Crystal	Space group	Functional	Remark	Result
HgCdS2	Pmn21	r2SCAN+rVV10	-	total magnetic moment 0.00 μB per formula unit
Co2 Mn1 Pt3	Pmm2, orthorhombic	optB88-vdW	another spin order may be lower	total spin moment 7.90 μB/formula unit
Si3O6Br	C2/m	r2SCAN meta-GGA	-	net magnetic moment 0.00 μB per formula unit
Cr1 Pt4	I4/m, tetragonal	optB88-vdW	not the ground state	net magnetic moment 1.7 μB/formula unit
B2 O6 S1	I-42d, tetragonal	PBE0	-	magnetic moment 0.00 μB per formula unit
Co2 Ni1 Rh1	I4/mmm, tetragonal	DFT (PBEsol)	-	net moment per formula unit 5.03 μB
Ga1 I1 Te1	P3m1, trigonal	r2SCAN+D4	-	magnetic moment per formula unit 0.00 μB
full-Heusler Ni2TiSn	-	r2SCAN meta-GGA	-	net moment 0.00 μB/formula unit
Co1 Fe8 P1	P63/mmc, hexagonal	r2SCAN meta-GGA	-	net moment per formula unit 22.20 μB
Ba2 Be1 Cl6	Fm-3m, cubic	r2SCAN+rVV10	-	net magnetic moment 0.00 μB/formula unit
lead manganite	P63mc, hexagonal	r2SCAN+U	-	magnetic moment 0.00 μB/formula unit
Bi1 Nb6 Te1	P4mm, tetragonal	r2SCAN meta-GGA	-	magnetic moment 0.00 μB/formula unit
Mo1 S1 W2	P4/nmm, tetragonal	r2SCAN+rVV10	-	magnetic moment 0.00 μB/formula unit
rhodochrosite (MnCO3)	R-3c	PBE0	in its own antiferromagnetic order	magnetic moment per formula unit 0.00 μB
Ba1 O4 Ra3 Si2	P21/m, monoclinic	r2SCAN meta-GGA	-	M_tot per f.u. 0.00 μB
Be2 Co3 P1	P-3m1, trigonal	DFT (PBE)	-	total magnetic moment 0.00 μB/formula unit
Al2 As1 Ir3 K1 Pd1 Rh1 Sb1 Zr2	P3m1, trigonal	r2SCAN meta-GGA	-	magnetic moment 0.00 μB per formula unit
CaMnO3	R-3	r2SCAN+U	-	magnetic moment 0.00 μB/formula unit
Mg2OsAg	Fm-3m	r2SCAN meta-GGA	-	net moment per formula unit 0.00 μB
Cu3 Ni12 V4 Zn1	P21/m, monoclinic	r2SCAN meta-GGA	-	net moment 0.00 μB/formula unit
Co1 F6 K2 Ni1	P4/mmm, tetragonal	DFT (PBEsol)	doubtful: the run may have ended in a false, metastable or unconverged electronic or spin state; other calculations of this phase find no net moment	magnetic moment per formula unit 3.39 μB
Au1 H3 K2	C2/c, monoclinic	r2SCAN meta-GGA	-	total magnetic moment per formula unit 0.00 μB
Li1 Mn1 P1	R-3m, rhombohedral	r2SCAN meta-GGA	-	magnetic moment 0.00 μB per formula unit
Mn1 O3 Sc1	Cc, monoclinic	r2SCAN+U+rVV10	-	total magnetic moment 4.0 μB per formula unit